r2SCAN+U run on KNiTc2O8 (C2/m, #12) finished: minimum technetium–oxygen bond distance d_min = 1.71 Å, minimum nickel–oxygen bond distance d_min = 1.99 Å, minimum potassium–oxygen bond distance d_min = 2.78 Å
GGA-PBEsol run on tantalum monohydride (TaH) (Cccm, #66) finished: N(E) within ~0.2 eV of EF = 0.237 states/eV per atom, ⟨vF⟩ = 6.673 10⁵ m/s, isotropic shear modulus μ (Hill approximation) = 76.59 GPa, VRH Young's modulus = 205.8 GPa, isotropic Poisson ratio (VRH) = 0.344, speed of sound (longitudinal, polycrystalline) = 4.624 km s⁻¹
r²SCAN run on LiPrGe2(210) surface (Pnma, #62) finished: specific surface energy = 0.81 J m-2
LAK run on K2CdSbH(100) surface (P21/m, #11), 7.1 Å slab finished: surface electron affinity (EA) = 1.09 eV
r²SCAN run on Bi(SO4)F (C2/m, #12) finished: calculated minimum direct band gap with spin-orbit coupling = 3.90 eV
DFT-LDA run on In8As7Sb (R3, #146) finished: R(589 nm) = 50.98 %, refractive index at 589 nm = 4.599, k (589 nm) = 2.486, refractive index at 193 nm = 0.930, k (193 nm) = 2.364
HSE06+D3 run on GeIBr2 (C2/m, #12) finished: lowest ω_opt(Γ) (< 0 if imaginary) = 13.25 cm^-1
r²SCAN run on Sc6Co2Ru (Immm, #71) finished: V/N = 18.8 Å³/atom
HSE run on PbSnSSe (R3m, #160), uniaxial [1-100] strain of +0.8% finished: calculated Eg (direct) = 0.392 eV
DFT-LDA run on BaPdPbSi2 (I4mm) finished: heat of formation = -0.47 eV atom⁻¹
r2SCAN with HSE06 band edges run on lithium ditungstate (Li2W2O7) (P-1, #2), point defect H_i finished: (+/0) level relative to the valence band maximum = 3.75 eV, (+/0) level's depth below the conduction band minimum = 1.37 eV, (0/-) level relative to the valence band maximum = 4.70 eV, (0/-) level's depth below the conduction band minimum = 0.41 eV
GGA-PBEsol run on CoCuO3(11-20) surface (R-3, #148), 9.7 Å slab (remark: doubtful) finished: net magnetic moment μ = 0.04 μB per atom
r²SCAN run on La2MgIr2Al (Ibam, #72) finished: Mg NQCC (absolute value) = 1.16 MHz, highest Mg NQR frequency = 0.342 MHz, Al-site Vzz = -1.03 ×10²¹ V/m², Al-site field-gradient asymmetry parameter = 0.33, Al NQCC (absolute value) = 3.64 MHz, highest Al NQR frequency = 1.07 MHz
r²SCAN run on Ti3Co2Al (P4/mmm, #123) finished: Ti 3d PDOS at EF (states/eV/Ti atom) = 0.87, Co 3d PDOS at EF (states/eV/Co atom) = 0.18, Al 3p PDOS at EF (states/eV/Al atom) = 0.071
WC run on indium(II) selenide (InSe) (Pnnm, #58) (remark: doubtful: it relaxed to a cell whose proportions differ from the given one's by over 8%) finished: heat of formation = -0.52 eV atom⁻¹ [measured: InSe (rhombohedral, R3m): formation enthalpy -118 kJ/mol (298 K)]
r2SCAN+U run on Ni2SiO4 (Fd-3m) finished: electron band mass = 3.40 m_e
r2SCAN with HSE06 band edges run on Sr3SbBO3 (P63/mmc, #194), point defect Li_Sr, 4f position, fractional coordinates 1/3, 2/3, 0.61, growth conditions that best promote this defect (remark: further charges may be stable) finished: formation energy with the Fermi level at midgap = 0.51 eV
GGA-PBEsol run on CdZn2Se2Te (P3m1, #156) finished: compression modulus = 53 GPa
r²SCAN run on BaAg2Ga2 (P4/nmm, #129) finished: Ba-site Vzz = 0.66 ×10²¹ V/m², Ba-site field-gradient asymmetry parameter = 0.00, Ba NQCC (absolute value) = 3.75 MHz, highest Ba NQR frequency = 1.87 MHz
r2SCAN+rVV10 run on Tl4USe5 (I4/m, #87) finished: m*_DOS (electrons) = 36 m_e, effective conduction band density of states (300 K) = 5.3e+21 cm^-3, energy difference between the first and second conduction bands = 0.05 eV, hole mass = 0.84 m_e, effective hole mass for density of states calculations = 4.3 m_e, hole effective density of states (Nv) at 300 K = 2.3e+20 cm^-3
r2SCAN+U run on MgNiCo3O8 (R-3m, #166) finished: effective mass of conduction electrons within the a–b plane = 4.3 m_e
GGA-PBEsol run on Pb2ZrO2Se2 (I4/mmm, #139), uniaxial [110] strain of +1% finished: electron band mass = 0.26 m_e
r2SCAN+rVV10 with HSE06 band edges run on triclinic HfZrO4(110) [baddeleyite (110)]/PtF4(010) finished: ΔEv (HfZrO4 relative to PtF4) = 0.74 eV, ΔEc (HfZrO4 relative to PtF4) = 2.81 eV
r2SCAN+U run on Cs2NaCoF6 (C2/m, #12) finished: rigidity modulus = 16.6 GPa, tensile modulus = 43.6 GPa, negative ratio of transverse to axial strain = 0.31, crystallographic density Dx = 4.52 g/cm³, inverse volume compressibility = 39.2 GPa, elastic anisotropy index Aᵁ = 0.41
HSE run on In3Ga3TeSe5Cl6 (P-1, #2) finished: calculated bandgap energy = 3.11 eV
r²SCAN run on Mg2NiIr3Sn4 (P-4m2, #115) finished: average Mg Bader charge = 1.59 e, average Ni Bader charge = -0.15 e, average Ir Bader charge = -1.60 e, average Sn Bader charge = 0.44 e
r²SCAN run on Co2CuGe3 (Pnma, #62) finished: net magnetic moment μ = 0.00 μB per atom
HSE run on gadolinium disilicate (Gd2Si2O7) (Pnma, #62) finished: calculated smallest valence-to-conduction band separation at the same k-point = 6.87 eV, calculated band-gap energy (incl. SOC) = 6.74 eV
rev-vdW-DF2 run on titanium dodecaberyllide (TiBe12) (I4/mmm, #139) finished: heat of formation = -0.14 eV atom⁻¹
r²SCAN run on RbNH2SO3 (Pbca) finished: S 3p orbital occupancy per atom = 1.3, centroid of the occupied S 3p PDOS (E_VBM = 0) = -6.01 eV, O 2p orbital occupancy per atom = 4.9, centroid of the occupied O 2p PDOS (E_VBM = 0) = -2.49 eV
r²SCAN run on TaRuSi (P21/m, #11) finished: N(E) within ~0.4 eV of EF = 0.583 states/eV per atom
r²SCAN run on Pb3Ir3O11(111) surface (Pn-3, #201) finished: electron work function = 6.17 eV